Calculated properties

- Ca11Bi2O11 (space group C2/m): DFT (r2SCAN) spectral width of the transparent region above the lowest plasmon frequency 2.26 eV, spectral width of the hyperbolic region 2.06 eV, CIELAB chroma 58, CIELAB L* 76, CIELAB red–green component 1, b* (yellowness/blueness) 58
- Ba4Bi3O11 (space group Amm2): DFT (r2SCAN) spectral width of the transparent region above the lowest plasmon frequency 0.75 eV, spectral width of the hyperbolic region 0.32 eV, CIELAB chroma 7, CIELAB L* 46, CIELAB red–green component -1, b* (yellowness/blueness) 7